With r2SCAN+rVV10, we obtain for KBiIn₂Cl₆ (space group No. 146) a calculated minimum direct band gap with spin-orbit coupling of 2.37 eV.
Calculations on Ba₄Sb₂O₉ (space group No. 176) with r2SCAN meta-GGA yield a calculated minimum direct band gap with spin-orbit coupling of 4.01 eV.